Simulation summary

formula, space group, system, method, remark, result
vanadium pentoxide (V₂O₅), "Cmcm, No. 63", Hᵢ, r²SCAN+rVV10 with HSE06 band edges, further charges may be stable, "zero-phonon line for hole capture in charge state 0 2.98 eV; relaxation energy E_rel (hole capture, initial charge 0) 0.58 eV; mean phonon energy Eph for capture of a hole by the 0 charge state 95 meV; crossing-point barrier for nonradiative multiphonon hole capture by the center in charge state 0 2.49 eV; peak photon energy emitted if hole capture by the 0 charge state is radiative 2.40 eV; FWHM at 300 K of the luminescence from hole capture by a centre of charge 0 0.57 eV"
(H₃O)LiSO₄, "Pna2₁, No. 33", Eu_Li, r²SCAN with HSE06 band edges, further charges may be stable, 0–0 transition energy for electron capture starting from charge state +2 5.29 eV; relaxation energy for electron capture in charge state +2 1.16 eV; average phonon energy for electron capture in charge state +2 94 meV; classical activation energy for non-radiative electron capture by a centre of charge +2 3.71 eV; peak photon energy emitted if electron capture by the +2 charge state is radiative 4.14 eV; emission bandwidth at 300 K for electron capture by a center of charge +2 0.80 eV
iodosyl sulfate (SI₂O₆), "C2/c, No. 15", "C_O, site 8f at 0.02 0.36 0.15", r²SCAN+rVV10 with HSE06 band edges, further charges may be stable, 0–0 transition energy for electron capture starting from charge state 0 1.54 eV; relaxation energy for electron capture in charge state 0 0.54 eV; average phonon energy for electron capture in charge state 0 62 meV; lower bound on the Huang–Rhys factor S for electron capture in charge state 0 8.7; classical activation energy for non-radiative electron capture by a centre of charge 0 0.46 eV; peak photon energy emitted if electron capture by the 0 charge state is radiative 1.00 eV
ZnC₆H₂O₄N₂·2H₂O, "P-1, No. 2", "S_O, site 2i at 0.34 0.63 0.32", r²SCAN+rVV10 with HSE06 band edges, -, 0–0 transition energy for electron capture starting from charge state +1 2.47 eV; relaxation energy for electron capture in charge state +1 0.86 eV; average phonon energy for electron capture in charge state +1 81 meV; lower bound on the Huang–Rhys factor S for electron capture in charge state +1 10.6; classical activation energy for non-radiative electron capture by a centre of charge +1 0.75 eV; peak photon energy emitted if electron capture by the +1 charge state is radiative 1.61 eV
Na3AsS3, P213, "Mg on Na's site, site 4a at 0.82 0.82 0.82", r²SCAN with HSE06 band edges, further charges may be stable, "zero-phonon line for hole capture in charge state -1 2.21 eV; relaxation energy E_rel (hole capture, initial charge -1) 0.69 eV; mean phonon energy Eph for capture of a hole by the -1 charge state 25 meV; HR factor S, lower limit (h⁺ capture, charge state -1) 27.8; crossing-point barrier for nonradiative multiphonon hole capture by the center in charge state -1 0.83 eV; peak photon energy emitted if hole capture by the -1 charge state is radiative 1.52 eV"
stannite Cu₂BeSnS₄, -, Sb_Sn, r²SCAN with HSE06 band edges, -, 0–0 transition energy for electron capture starting from charge state +1 0.71 eV; relaxation energy for electron capture in charge state +1 0.23 eV; average phonon energy for electron capture in charge state +1 40 meV; lower bound on the Huang–Rhys factor S for electron capture in charge state +1 5.7; classical activation energy for non-radiative electron capture by a centre of charge +1 0.26 eV; peak photon energy emitted if electron capture by the +1 charge state is radiative 0.49 eV
CaGa₂P₂, "P6₃/mmc, No. 194", S_P, r²SCAN with HSE06 band edges, -, "zero-phonon line for hole capture in charge state 0 0.57 eV; relaxation energy E_rel (hole capture, initial charge 0) 0.12 eV; peak photon energy emitted if hole capture by the 0 charge state is radiative 0.46 eV; FWHM at 300 K of the luminescence from hole capture by a centre of charge 0 0.18 eV"
AgScSe₂, "P-3m1, No. 164", Ni_Sc, r²SCAN with HSE06 band edges, -, "zero-phonon line for hole capture in charge state -3 1.34 eV; relaxation energy E_rel (hole capture, initial charge -3) 0.28 eV; mean phonon energy Eph for capture of a hole by the -3 charge state 24 meV; HR factor S, lower limit (h⁺ capture, charge state -3) 11.8; crossing-point barrier for nonradiative multiphonon hole capture by the center in charge state -3 0.98 eV; peak photon energy emitted if hole capture by the -3 charge state is radiative 1.06 eV"
strontium gallium tantalate (Sr₂GaTaO₆), "I4/m, No. 87", Ti_Ta, r²SCAN with HSE06 band edges, -, 0–0 transition energy for electron capture starting from charge state 0 4.76 eV; relaxation energy for electron capture in charge state 0 1.05 eV; average phonon energy for electron capture in charge state 0 54 meV; lower bound on the Huang–Rhys factor S for electron capture in charge state 0 19.3; classical activation energy for non-radiative electron capture by a centre of charge 0 3.28 eV; peak photon energy emitted if electron capture by the 0 charge state is radiative 3.71 eV
K3AlAs2, P-1, "V on Al's site, site 2i at 0.17 0.11 0.51", r²SCAN+rVV10 with HSE06 band edges, -, 0–0 transition energy for electron capture starting from charge state +2 0.81 eV; relaxation energy for electron capture in charge state +2 0.31 eV; average phonon energy for electron capture in charge state +2 24 meV; lower bound on the Huang–Rhys factor S for electron capture in charge state +2 12.6; classical activation energy for non-radiative electron capture by a centre of charge +2 0.21 eV; peak photon energy emitted if electron capture by the +2 charge state is radiative 0.50 eV
RhF3, R-3c, O on F's site, r²SCAN with HSE06 band edges, -, "zero-phonon line for hole capture in charge state -1 2.59 eV; relaxation energy E_rel (hole capture, initial charge -1) 0.13 eV; peak photon energy emitted if hole capture by the -1 charge state is radiative 2.46 eV; FWHM at 300 K of the luminescence from hole capture by a centre of charge -1 0.19 eV"
CaCuSF, P4/nmm, F vacancy, r²SCAN with HSE06 band edges, -, "zero-phonon line for hole capture in charge state 0 2.10 eV; relaxation energy E_rel (hole capture, initial charge 0) 0.84 eV; mean phonon energy Eph for capture of a hole by the 0 charge state 29 meV; HR factor S, lower limit (h⁺ capture, charge state 0) 28.9; crossing-point barrier for nonradiative multiphonon hole capture by the center in charge state 0 0.47 eV; peak photon energy emitted if hole capture by the 0 charge state is radiative 1.26 eV"
CoSbS, Pbca, S vacancy, r²SCAN with HSE06 band edges, further charges may be stable, "zero-phonon line for hole capture in charge state -1 0.60 eV; relaxation energy E_rel (hole capture, initial charge -1) 0.05 eV; peak photon energy emitted if hole capture by the -1 charge state is radiative 0.55 eV; FWHM at 300 K of the luminescence from hole capture by a centre of charge -1 0.12 eV"
gallium niobate (GaNbO₄), "C2/m, No. 12", V_Nb, r²SCAN with HSE06 band edges, further charges may be stable, "zero-phonon line for hole capture in charge state -2 2.89 eV; relaxation energy E_rel (hole capture, initial charge -2) 1.11 eV; mean phonon energy Eph for capture of a hole by the -2 charge state 77 meV; crossing-point barrier for nonradiative multiphonon hole capture by the center in charge state -2 0.72 eV; peak photon energy emitted if hole capture by the -2 charge state is radiative 1.79 eV; FWHM at 300 K of the luminescence from hole capture by a centre of charge -2 0.72 eV"
tin(IV) iodate (Sn(IO₃)₄), "P-1, No. 2", "Cl_O, site 2i at 0.27 0.14 0.55", r²SCAN+rVV10 with HSE06 band edges, -, "zero-phonon line for hole capture in charge state -1 2.27 eV; relaxation energy E_rel (hole capture, initial charge -1) 0.85 eV; mean phonon energy Eph for capture of a hole by the -1 charge state 49 meV; crossing-point barrier for nonradiative multiphonon hole capture by the center in charge state -1 0.59 eV; peak photon energy emitted if hole capture by the -1 charge state is radiative 1.42 eV; FWHM at 300 K of the luminescence from hole capture by a centre of charge -1 0.56 eV"
ZB indium phosphide, -, Ni_In, r²SCAN+rVV10 with HSE06 band edges, -, 0–0 transition energy for electron capture starting from charge state 0 0.86 eV; relaxation energy for electron capture in charge state 0 0.20 eV; average phonon energy for electron capture in charge state 0 26 meV; lower bound on the Huang–Rhys factor S for electron capture in charge state 0 7.7; classical activation energy for non-radiative electron capture by a centre of charge 0 0.54 eV; peak photon energy emitted if electron capture by the 0 charge state is radiative 0.66 eV
SrB₂S₄, "P2₁/c, No. 14", V_Sr, r²SCAN with HSE06 band edges, -, 0–0 transition energy for electron capture starting from charge state -1 2.73 eV; relaxation energy for electron capture in charge state -1 0.44 eV; average phonon energy for electron capture in charge state -1 54 meV; lower bound on the Huang–Rhys factor S for electron capture in charge state -1 8.1; classical activation energy for non-radiative electron capture by a centre of charge -1 3.00 eV; peak photon energy emitted if electron capture by the -1 charge state is radiative 2.30 eV
WZ aluminum arsenide, -, Ti_Al, r²SCAN with HSE06 band edges, -, 0–0 transition energy for electron capture starting from charge state +1 1.49 eV; relaxation energy for electron capture in charge state +1 0.14 eV; average phonon energy for electron capture in charge state +1 38 meV; lower bound on the Huang–Rhys factor S for electron capture in charge state +1 3.7; classical activation energy for non-radiative electron capture by a centre of charge +1 3.19 eV; peak photon energy emitted if electron capture by the +1 charge state is radiative 1.35 eV
Ba₄MgSi₂N₆, "Fddd, No. 70", Al_Si, r²SCAN with HSE06 band edges, further charges may be stable, 0–0 transition energy for electron capture starting from charge state 0 1.96 eV; relaxation energy for electron capture in charge state 0 0.62 eV; average phonon energy for electron capture in charge state 0 60 meV; lower bound on the Huang–Rhys factor S for electron capture in charge state 0 10.3; classical activation energy for non-radiative electron capture by a centre of charge 0 0.71 eV; peak photon energy emitted if electron capture by the 0 charge state is radiative 1.33 eV
SrCa₅S₆, "C2/m, No. 12", V_Sr, r²SCAN with HSE06 band edges, -, 0–0 transition energy for electron capture starting from charge state +2 2.45 eV; relaxation energy for electron capture in charge state +2 1.49 eV; average phonon energy for electron capture in charge state +2 24 meV; lower bound on the Huang–Rhys factor S for electron capture in charge state +2 61.2; classical activation energy for non-radiative electron capture by a centre of charge +2 0.15 eV; peak photon energy emitted if electron capture by the +2 charge state is radiative 0.96 eV
V2O3(SeO3)2, P21/c, "V vacancy, site 4e at 0.39 0.13 0.63", r²SCAN+rVV10 with HSE06 band edges, -, 0–0 transition energy for electron capture starting from charge state +2 1.85 eV; classical activation energy for non-radiative electron capture by a centre of charge +2 0.02 eV
SrAl₂Sb₂O₇, "R32, No. 155", Hᵢ, r²SCAN with HSE06 band edges, further charges may be stable, "zero-phonon line for hole capture in charge state -1 3.09 eV; relaxation energy E_rel (hole capture, initial charge -1) 1.50 eV; peak photon energy emitted if hole capture by the -1 charge state is radiative 1.60 eV; FWHM at 300 K of the luminescence from hole capture by a centre of charge -1 0.69 eV"
aragonite calcium carbonate, -, V_Ca, r²SCAN with HSE06 band edges, further charges may be stable, 0–0 transition energy for electron capture starting from charge state -1 4.01 eV; relaxation energy for electron capture in charge state -1 1.45 eV; average phonon energy for electron capture in charge state -1 87 meV; lower bound on the Huang–Rhys factor S for electron capture in charge state -1 16.6; classical activation energy for non-radiative electron capture by a centre of charge -1 1.12 eV; peak photon energy emitted if electron capture by the -1 charge state is radiative 2.55 eV
Sr₃GeO₅, "P4/ncc, No. 130", "Li_Sr, site 8f at 0.06 0.94 0.25", r²SCAN with HSE06 band edges, further charges may be stable, 0–0 transition energy for electron capture starting from charge state 0 3.31 eV; relaxation energy for electron capture in charge state 0 1.11 eV; average phonon energy for electron capture in charge state 0 38 meV; lower bound on the Huang–Rhys factor S for electron capture in charge state 0 29.0; classical activation energy for non-radiative electron capture by a centre of charge 0 1.08 eV; peak photon energy emitted if electron capture by the 0 charge state is radiative 2.19 eV